First-principles data

PBEsol+DMFT gives GeNb2C2Sn (I-4m2) a linear specific heat coefficient γ of 12.636 mJ/(mol K²). r²SCAN gives rhombohedral Ca3YAl8 (R3m, no. 160) a convex hull distance ΔE_hull of 8 meV per atom, a cohesive energy Ec of 3.67 eV/atom, a DOS at EF of 0.41 per eV per atom, a Sommerfeld constant without mass enhancement of 11.5 mJ/(mol K²) and a ρ_calc of 2.82 g cm⁻³. r²SCAN gives HfZrO4 (Cmmm) a lowest optical phonon frequency at Γ (imaginary shown as negative) of 113.8 1/cm, an orientation-averaged linear thermal expansion coefficient αL(300 K) of 2.572 ppm/°C, a thermodynamic Grüneisen parameter γth at room temperature of 0.674, a molar heat capacity at constant pressure and 300 K of 115.38 J/(mol K) and an entropy at 298.15 K of 117.48 J/(mol K). r²SCAN predicts that orthorhombic HfCoSi2 (Immm, no. 71) has a convex hull distance ΔE_hull of 41 meV per atom, a cohesive energy Ec of 5.76 eV/atom, a DOS at EF of 0.48 per eV per atom, a Sommerfeld constant without mass enhancement of 4.48 mJ/(mol K²), a ρ_calc of 8.90 g cm⁻³ and a formation energy with SOC of -0.657 eV/atom. r²SCAN gives orthorhombic MgCuZn3 (Cmcm, no. 63) a convex hull distance ΔE_hull of 86 meV per atom, a cohesive energy Ec of 2.08 eV/atom, a DOS at EF of 0.30 per eV per atom, a Sommerfeld constant without mass enhancement of 3.50 mJ/(mol K²) and a ρ_calc of 6.14 g cm⁻³. a learned potential, harmonic, at constant volume, without any electrons' part, on a structure that the potential relaxed and DFT didn't predicts that hexagonal Sc3TaN4 (P63/mmc, no. 194) has a harmonic heat capacity at 298 K by a learned potential of 143.2 J/(mol K). r2SCAN+rVV10 predicts that rhombohedral La3Y2Se6 (R-3m, no. 166) has a convex hull distance ΔE_hull of 74 meV per atom, a cohesive energy Ec of 5.60 eV/atom, a DOS at EF of 0.39 per eV per atom, a Sommerfeld constant without mass enhancement of 10.2 mJ/(mol K²) and a ρ_calc of 5.70 g cm⁻³. r²SCAN gives orthorhombic La4NiSn3 (Pmm2, no. 25) a convex hull distance ΔE_hull of 135 meV per atom, a cohesive energy Ec of 4.46 eV/atom, a DOS at EF of 0.76 per eV per atom, a Sommerfeld constant without mass enhancement of 14.40 mJ/(mol K²), a ρ_calc of 6.65 g cm⁻³ and a formation energy with SOC of -0.695 eV/atom. r²SCAN gives RhPu2N2 (I4/mmm) a convex hull distance ΔE_hull of 0.0 meV per atom, a cohesive energy Ec of 5.56 eV/atom, a DOS at EF of 0.82 per eV per atom, a Sommerfeld constant without mass enhancement of 9.60 mJ/(mol K²), a ρ_calc of 13.58 g cm⁻³ and a formation energy with SOC of -1.307 eV/atom. r²SCAN gives orthorhombic CCdTS (Cu2CdSnS4) (Pmn21, no. 31) a heat capacity at constant volume (50 K) of 63.2 J/(mol K), a heat capacity at constant volume (100 K) of 116.8 J/(mol K), a heat capacity at constant volume (200 K) of 167.2 J/(mol K), a heat capacity at constant volume (298 K) of 183.2 J/(mol K), a heat capacity at constant volume (600 K) of 195.2 J/(mol K) and a heat capacity at constant volume (1000 K) of 198.4 J/(mol K). r²SCAN predicts that monoclinic ScCuSi3 (P2/m, no. 10) has a convex hull distance ΔE_hull of 109 meV per atom, a cohesive energy Ec of 4.72 eV/atom, a DOS at EF of 0.17 per eV per atom, a Sommerfeld constant without mass enhancement of 2.05 mJ/(mol K²) and a ρ_calc of 4.04 g cm⁻³. PBEsol+DMFT gives tetragonal Pt2NiCuAl4 (P4mm, no. 99) a linear specific heat coefficient γ of 5.536 mJ/(mol K²). r2SCAN+rVV10 gives amorphous SiO1.455N0.364 (remark: a learned potential made the glass) a vibrational entropy at 300 K of 1.53 k_B per atom and a zero-point energy (ZPE) of 106 meV per atom. r²SCAN predicts that Sc5TiAl4 (P4/mmm) has a convex hull distance ΔE_hull of 40 meV per atom, a cohesive energy Ec of 4.29 eV/atom, a DOS at EF of 0.48 per eV per atom, a Sommerfeld constant without mass enhancement of 11.4 mJ/(mol K²) and a ρ_calc of 3.22 g cm⁻³. r²SCAN predicts that NbMnCoIr (Pmmm) has a convex hull distance ΔE_hull of 73 meV per atom, a cohesive energy Ec of 5.70 eV/atom, a DOS at EF of 0.45 per eV per atom, a Sommerfeld constant without mass enhancement of 4.24 mJ/(mol K²), a ρ_calc of 11.42 g cm⁻³ and a formation energy with SOC of -0.321 eV/atom. r²SCAN predicts that monoclinic HfTi2Ni3PdAs4 (Pm, no. 6) has a convex hull distance ΔE_hull of 15 meV per atom, a cohesive energy Ec of 4.89 eV/atom, a DOS at EF of 0.17 per eV per atom, a Sommerfeld constant without mass enhancement of 4.5 mJ/(mol K²), a ρ_calc of 8.37 g cm⁻³ and a formation energy with SOC of -0.770 eV/atom.